monoclinic Si (elemental silicon) (C2/m) by PET-MAD-S 1.6 (machine-learned potential) → lowest optical-branch frequency at the BZ center (negative for an imaginary mode) 124.2 cm-1
RbPt2Se3 (R-3m) by PET-OMat-S+D3(BJ) (machine-learned potential) → formation energy from the elements -0.58 eV/atom